First-principles data

Formula; Symmetry; Functional; Remark; Result
NbAl2; No. 10; PBEsol; -; "unit cell volume 95.52 Å³; number of atoms in the cell 6"
AgAlSiS4; No. 82; PET-MAD-S 1.6+D3(BJ) (machine-learned potential); -; unit cell volume (14 atoms) 293.3 Å³
CuAu-type InGaAs2; -; PBE; -; "unit cell volume 106.5 Å³; number of formula units Z 1"
Y3As2; No. 62; r2SCAN+rVV10; -; unit cell volume (20 atoms) 498.0 Å³
CaHfF6; Fm-3m; r2SCAN; -; unit cell volume (Z = 4) 615.4 Å³
V2GaGe; No. 194; AM05; -; unit cell volume (8 atoms) 121.8 Å³
Y2CuLiC; No. 123; r2SCAN; -; "unit cell volume 95.64 Å³; number of formula units Z 1"
delta-tantalum mononitride; -; HISS; -; "unit cell volume (8 atoms) 83.28 Å³; volume per atom 10.41 Å³"
V2CrPt9; No. 123; r2SCAN; -; unit cell volume (12 atoms) 177.5 Å³
double perovskite Ba2YBiO6; -; HSE06; -; "unit cell volume 630.4 Å³; number of formula units Z 4"
MnFe2In; No. 225; LAK; not the ground state; unit cell volume (Z = 4) 252.0 Å³
Gd2Zn6Si3; No. 189; PBE+U; -; "unit cell volume 196.1 Å³; number of atoms in the cell 11"